Computed values

Within PBE+U, Fe2 Ni1 O6 Rb4 in C2/m, no. 12 (remark: another spin order may be lower) is found to have a net magnetic moment of 6.01 μB/formula unit.
Within GGA-PBE, MgTiWB6 in R3m is found to have a total magnetic moment per formula unit of 0.00 Bohr magnetons.